Calculated properties

According to r2SCAN+U+rVV10, V6O5F19 in P1 has a calculated density of 3.46 g cm⁻³.
At the r2SCAN level, La2Nb2SiO9 in C2/m, No. 12 shows a calculated density of 5.792 g cm⁻³, a mean nearest-neighbour distance of 1.894 angstrom, an a-axis lattice constant of 17.07 angstrom, a lattice parameter b of 5.750 angstrom, a unit-cell edge length c of 7.982 angstrom and a cell angle beta (conventional cell) of 111.5 degrees.
According to r2SCAN, Rh2Al3 in I4/mmm, No. 139 (remark: elastically unstable) has a calculated density of 6.95 g cm⁻³.
At the r2SCAN+rVV10 level, a-Ge–Si–Se (34 at.% Ge, 31 at.% Si and 35 at.% Se) (remark: a learned potential made the glass) shows a mass density (ρ) of 4.071 g cm⁻³, a Young's modulus E of 50.574 GPa, a mean coordination number (MCN) of 3.290, a bond length (mean) of 2.396 angstrom and a ΔEf of -0.071 eV per atom.